Calculated properties

[r2SCAN meta-GGA] La5Pb4 [Pnma]: magnetic moment = 0.74 μB per formula unit
[DFT (PBEsol)] ScTa3C3 [Cmcm]: total spin moment = 0.00 μB/formula unit
[r²SCAN+U+rVV10] NaMnBr5 [P-1]: total magnetic moment = 3.00 μB per formula unit
[r2SCAN meta-GGA] SrZr(PO4)2 [P-1]: total spin moment = 0.00 μB per formula unit
[r²SCAN+rVV10] K2EuCuCl6 [I4/mmm]: total magnetic moment = 6.0 μB per formula unit
[DFT-LDA] VCoAs [Pnma]: M_tot per f.u. = 0.00 Bohr magnetons
[r²SCAN+rVV10] BiAl3O6 [P-3]: net moment per formula unit = 0.00 μB
[r2SCAN meta-GGA] CaY3O2N2 [P4/mmm]: magnetic moment = 0.00 μB per formula unit
[vdW-DF-cx] BaCo2Sn2 [I4/mmm] (remark: another spin order may be lower): net moment = 0.76 μB/formula unit
[DFT (PBE)] Fe2Co3Ni3 [P4mm] (remark: another spin order may be lower): total magnetic moment per formula unit = 12.04 μB
[HSE06 hybrid DFT] Ga4TiO8 [C2/m]: total magnetic moment = 0.00 μB per formula unit
[r²SCAN+U] FeAl2O4 [I41/amd]: total magnetic moment = 0.00 μB/formula unit
[r²SCAN+rVV10] Pt2ThSe4 [Cmmm]: magnetic moment = 0.00 μB/formula unit
[r2SCAN meta-GGA] Hf9N10H2 [P-1]: M_tot per f.u. = 0.00 Bohr magnetons
[r²SCAN+rVV10] NaBa3Rh [P63/mmc]: net magnetic moment = 0.00 μB per formula unit
[DFT (PBEsol)] MnFeSb [P-62m] (remark: another spin order may be lower): magnetic moment per formula unit = 4.51 μB